LaCoGa3 (space group I4mm), lattice fixed to that of LaCoSi3 / r²SCAN / resistivity from phonons at 300 K (in the basal plane): 39.95 μΩ cm / resistivity from phonons at 300 K (along c): 71.72 μΩ cm / electron-phonon coupling constant λ: 0.822 / electrons' mean free path at 300 K: 3.035 nm
Si5C (space group P3m1) / GGA-PBEsol (remark: doubtful) / resistivity from phonons at 300 K (in the basal plane): 72.05 μΩ cm / resistivity from phonons at 300 K (along c): 159.5 μΩ cm / electron-phonon coupling constant λ: 0.350 / electrons' mean free path at 300 K: 6.473 nm